First-principles data

BiMg2RhO6 [R3] by r²SCAN -> elastic constant (C15) 2.4 GPa
BiSe2 [C2/m] by r²SCAN+rVV10 -> elastic constant (C44) 7.8 GPa, elastic constant (C55) 15.1 GPa, elastic constant (C66) 8.2 GPa, elastic constant (C15) 10.8 GPa, elastic constant (C25) 2.5 GPa, elastic constant (C35) 7.2 GPa